Computed values

Within r²SCAN+rVV10, PaCl₄F (I4/m) is found to have an average QTAIM atomic volume of Pa of 17.4 Å3, an average QTAIM atomic volume of Cl of 33.1 Å3 and an average QTAIM atomic volume of F of 16.4 Å3.
Within r2SCAN meta-GGA, Y₄Cu₃Ag (Pmmm) is found to have an average QTAIM atomic volume of Y of 16.9 Å3, an average QTAIM atomic volume of Cu of 25.5 Å3 and an average QTAIM atomic volume of Ag of 28.6 Å3.
Within r²SCAN+U, RbNb₃VCl₁₁ (Pnma) is found to have an average QTAIM atomic volume of Rb of 29.6 Å3, an average QTAIM atomic volume of Nb of 13.3 Å3, an average QTAIM atomic volume of V of 11.2 Å3 and an average QTAIM atomic volume of Cl of 27.8 Å3.
Within r2SCAN meta-GGA, Zr₃PtGa₃ (C2/m) is found to have an average QTAIM atomic volume of Zr of 15.8 Å3, an average QTAIM atomic volume of Pt of 23.8 Å3 and an average QTAIM atomic volume of Ga of 19.7 Å3.
TlPuVO₆ (C2) was studied in r²SCAN+U, where its average QTAIM atomic volume of Tl equals 31.7 Å3, its average QTAIM atomic volume of Pu equals 15.4 Å3, its average QTAIM atomic volume of V equals 7.5 Å3 and its average QTAIM atomic volume of O equals 17.6 Å3.
BaAg₂SnSe₃S (P1) was studied in r²SCAN+rVV10, where its average QTAIM atomic volume of Ag equals 22.4 Å3, its average QTAIM atomic volume of Ba equals 27.4 Å3, its average QTAIM atomic volume of Sn equals 19.0 Å3, its average QTAIM atomic volume of Se equals 32.1 Å3 and its average QTAIM atomic volume of S equals 28.8 Å3.
Within r2SCAN meta-GGA, Li₂Cr₂TiS₆ (C2/m) is found to have an average QTAIM atomic volume of Li of 3.6 Å3, an average QTAIM atomic volume of Cr of 9.5 Å3, an average QTAIM atomic volume of Ti of 8.7 Å3 and an average QTAIM atomic volume of S of 25.8 Å3.
La₇Rh₃ (P6₃mc) was studied in r2SCAN meta-GGA, where its average QTAIM atomic volume of La equals 29.0 Å3 and its average QTAIM atomic volume of Rh equals 30.3 Å3.